Task: estimate the r2SCAN+rVV10 result for monoclinic Cu(IO<sub>3</sub>)<sub>2</sub>·2H<sub>2</sub>O (P2<sub>1</sub>/c).
Answer: rms displacement u<sub>rms</sub> of Cu along [100] at T = 298 K 0.102 angstrom, rms vibrational amplitude of Cu in the b direction at 298 K 0.110 angstrom, rms displacement of Cu along c at 298 K 0.106 angstrom, rms displacement u<sub>rms</sub> of H along [100] at T = 298 K 0.164 angstrom, rms vibrational amplitude of H in the b direction at 298 K 0.160 angstrom and rms displacement of H along c at 298 K 0.169 angstrom

Task: estimate the vdW-DF2 result for Al3NP2 (Imm2).
Answer: B<sub>0</sub> 94 GPa

Task: estimate the r2SCAN result for orthorhombic CoNi<sub>2</sub>Se<sub>2</sub> (Ibam).
Answer: (ρλ)_max (worst transport axis) 105 ×10⁻¹⁶ Ω m²

Task: estimate the r2SCAN + spin-orbit coupling result for Ba2YRuO6 (Fm-3m).
Answer: anisotropy constant K 0.10 MJ/m³ and magnetic anisotropy ΔE 0.090 meV per magnetic atom

Task: estimate the r2SCAN result for trigonal Ca<sub>2</sub>MgO<sub>3</sub> (P-3m1) (300 K).
Answer: ω at 50% κ<sub>ph</sub> accumulation (100 nm grains) 187 1/cm and ω at 90% κ<sub>ph</sub> accumulation (100 nm grains) 334 1/cm

Q: What does r2SCAN give for Li2SiAs2 (Ibam)?
A: The nearest-neighbour bond length d(Si–As) is 2.37 angstrom and the nearest-neighbour bond length d(Li–As) is 2.58 angstrom.

Task: estimate the HSEsol result for CoFe8Ni3 (P2/m).
Answer: volume per atom 11.6 A^3/atom

Q: What does r2SCAN give for Mg2WPd9 (P4/mmm) (remark: metallic, and in good metals electrons carry most of the heat)?
A: The B/G ratio is 2.47, the compressional wave velocity is 4.80 km s⁻¹, the shear wave velocity is 2.46 km s⁻¹, the Debye-averaged speed of sound is 2.76 km s⁻¹, the θ<sub>D</sub> is 332 K and the minimum lattice thermal conductivity κ<sub>min</sub> is 0.89 W/(m K).